compound	symmetry	system	method	remark	result
YLuN$_{2}$	R$\bar{3}$m	-	r2SCAN	-	energy above hull (E$_{hull}$) 8 meV/atom; atomization energy per atom 6.51 eV atom⁻¹; mass density 8.68 g/cm^3
NbTaV	Imma	+1.5% shear strain between [100] and [001]	LDA	-	density of states within about 0.2 eV of the Fermi energy 1.301 states/eV per atom
PdNiLaAs$_{2}$	I$\bar{4}$m2	-	MACE-MPA-0 (machine-learned potential)	-	lowest q = 0 optical phonon frequency ν$_{opt}$ (minus sign if imaginary) -31.93 cm^-1
Ag$_{5}$Rh	P4/mmm	-	PBEsol	-	volume 16.1 Å³/atom
VOF$_{2}$	P1	-	r2SCAN+U and HSE06	signs depend on the cell's orientation	piezoelectric coefficient e21 -0.13 C m⁻²; piezoelectric coefficient e22 0.11 C m⁻²; piezoelectric coefficient e23 -0.01 C m⁻²; piezoelectric coefficient e24 -0.12 C m⁻²; piezoelectric coefficient e25 0.29 C m⁻²; piezoelectric coefficient e26 0.23 C m⁻²
SiN:H glass (60 at.% Si, 19 at.% N and 21 at.% H, ρ = 2.312 g/cm³)	-	-	r2SCAN with HSE06's shift	a learned potential made the glass; this method failed a lab check: refractive index	real part of the refractive index at 633 nm 3.194
chalcopyrite SnMgSb$_{2}$	-	electrons	r2SCAN + SOC	The undoped crystal's own electrons and holes change the coefficient by 10 μV/K or more up to 10¹⁸ per cm³ at 900 K, and the second set's often at heavier doping and lower temperature too. Those values hang on the gap, and on giving electrons and holes the same relaxation time. r2SCAN usually makes a gap too narrow. HSE06 gives these bands a gap of 0.85 eV	S at carrier concentration 1e+18 cm⁻³ and T = 600 K -510 μV/K; S at carrier concentration 1e+19 cm⁻³ and T = 600 K -332 μV/K; S at carrier concentration 1e+20 cm⁻³ and T = 600 K -192 μV/K; S at carrier concentration 1e+21 cm⁻³ and T = 600 K -82 μV/K
Fe(CO3)(O2)	P1	-	r2SCAN+U+rVV10 shifted to the HSE06 gap	-	refractive index at 589 nm in a direction 28° from the a axis 1.86; refractive index at 589 nm for light polarized at 18° to b 1.98; index of refraction at 589 nm for light polarized 16° from the c-axis 2.32
Nb3VTe6	P6322	-	HSE06	-	calculated band gap 0.00 eV
Na2MoO2S2	C2/c	-	PBEsol	doubtful: it relaxed to a cell whose proportions differ from the given one's by over 8%	direction-averaged hole mass m$_{h}$ (harmonic mean) 1.575 m_e; arithmetic mean of the Voigt and Reuss shear moduli 6.40 GPa; polycrystalline Young's modulus (Hill) 16.14 GPa; Poisson's ratio (Hill) 0.260; polycrystalline P-wave velocity 2.634 km s⁻¹
C14H13AgBF4N5	P-1	-	HSE06	-	calculated band gap 3.19 eV
Mg$_{7}$CuO$_{8}$	P4/mmm	(100)-oriented surface, CuMg$_{3}$O$_{4}$ termination above Mg$_{4}$O$_{4}$	r2SCAN	-	workfunction 3.82 eV
Ca3PuS4	P4/mmm	-	r2SCAN	-	average Bader charge of Ca 1.50 e; average Bader charge of Pu 1.52 e; average Bader charge of S -1.51 e
Sn$_{2}$CoY$_{3}$	Pnma	-	r2SCAN	-	minimum cobalt–tin bond distance d$_{min}$ 2.64 Å; minimum yttrium–cobalt bond distance d$_{min}$ 2.93 Å
InLaS$_{3}$	Pnma	antisite La on the In sublattice (LaIn)	DD-RSH-CAM	-	(+2/+1) thermodynamic transition level above the valence band edge 0.29 eV; (+2/+1) thermodynamic transition level below the conduction band edge 1.67 eV; (+1/0) thermodynamic transition level above the valence band edge 0.33 eV; donor ionization energy (+1/0) 1.63 eV
TiAl3-type Pd3In	I4/mmm	-1% biaxial strain in the (110) plane	PBEsol	without LO-TO splitting	top zone-centre optical mode 212 cm^-1
PdCu$_{2}$AgCl$_{6}$	P$\bar{1}$	-	r2SCAN+U+rVV10	-	ħω_p 1.33 eV; rms electron group velocity at E$_{F}$ 2.29 ×10⁵ m/s; ρ$_{0}$ × λ 70.4 ×10⁻¹⁶ Ω m²; ω$_{p}$,min 1.18 eV; largest principal plasma frequency 1.44 eV; resistivity × MFP along the best axis 59.1 ×10⁻¹⁶ Ω m²
A15 Nb3Pt	Pm-3n	Sc substituting for Pt, 1 in 8	r2SCAN	-	a 5.189 Å; average of the 12 shortest interatomic distances from the doping site 2.926 Å; change in average atomic volume 1.194 %
IrRbCs$_{2}$O$_{4}$	I$\bar{4}$m2	-	r2SCAN	-	electron density-of-states effective mass 1.8 m_e; N$_{c}$ at 300 K 6.3e+19 cm⁻³; energy separation to the next conduction band of the same spin 0.43 eV; hole eff. mass 21 m_e; hole density-of-states effective mass 22 m_e; effective density of states in the valence band at 300 K 2.5e+21 cm⁻³
BeCdSi2As4	I-4	-2.25% uniaxial strain along [001], other dimensions held	TPSSh	-	calculated minimum vertical band gap 1.755 eV; elastic strain energy 4.047 meV/atom; uniaxial stress σ (positive in tension) -2.615 GPa
Sc$_{6}$GeSb$_{2}$Se$_{3}$	C2/m	-	r2SCAN	-	single-crystal elastic constant C11 152 GPa; single-crystal elastic constant C12 34.1 GPa; single-crystal elastic constant C13 33.5 GPa; single-crystal elastic constant C22 138 GPa; single-crystal elastic constant C23 60.3 GPa; single-crystal elastic constant C33 138 GPa
KAsF$_{6}$	R$\bar{3}$	-	r2SCAN	-	α$_{e}$ 6.50; dimensionless Fröhlich hole–phonon coupling constant 20.7; mean longitudinal optical phonon energy 33 meV
AgTl$_{2}$PSe$_{4}$	I$\bar{4}$	-	r2SCAN+rVV10	-	electron effective mass 0.61 m_e
SnMg$_{2}$O$_{4}$	Pbam	-	r2SCAN + SOC	-	valence-band spin splitting 0.00 meV; spin-splitting coefficient α$_{VB}$ 0.00 eV Å; conduction-electron spin splitting 0.00 meV; spin-splitting strength α in the conduction band 0.00 eV Å
MnNiCa$_{2}$O$_{6}$	P312	-	r2SCAN+U	-	√⟨u_c²⟩ of O at 298 K 0.079 Å; root-mean-square displacement of oxygen perpendicular to the c axis at 298 K 0.085 Å
PbZr0.5Sn0.5O3/PbZrO3 on PbZrO3(001)	-	-	a dielectric-dependent hybrid + SOC	-	E$_{v}$(PbZr$_{0.5}$Sn$_{0.5}$O$_{3}$) - E$_{v}$(PbZrO$_{3}$) -0.118 eV; calculated energy gap of PbZr$_{0.5}$Sn$_{0.5}$O$_{3}$ 3.312 eV; calculated energy gap of PbZrO$_{3}$ 3.495 eV
LiZn4As3	R-3m	-	r2SCAN	-	m$_{h}$* (ab plane) 0.43 m_e; m$_{h}$* along c 1.3 m_e
SnCaBaBr$_{6}$	P4$_{2}$nm	-	r2SCAN+rVV10	-	calculated spin-orbit-corrected direct band-gap energy 3.52 eV
KTl2USe4	P2/m	-	HSE06	-	calculated minimum direct band gap 1.19 eV
RaAs$_{2}$O$_{6}$	P$\bar{3}$1m	(10$\bar{1}$1)-oriented surface, thickness t = 10.4 Å	HSE06	-	conduction band minimum below the vacuum level 2.87 eV
ordered AlAs$_{0.375}$Sb$_{0.625}$	R3m	-	MACE-MPA-0 (machine-learned potential)	-	arithmetic mean of the Voigt and Reuss shear moduli 26.19 GPa; polycrystalline Young's modulus (Hill) 68.31 GPa; C$_{11}$ 96.47 GPa; C$_{12}$ 38.65 GPa; C$_{13}$ 36.38 GPa; C$_{33}$ 108.1 GPa
BiLi$_{4}$K$_{2}$Sb	Pmm2	-	r2SCAN+rVV10	-	effective hole mass parallel to a 0.16 m_e; hole mass along the b-axis 0.80 m_e; m$_{h}$* along c 6.5 m_e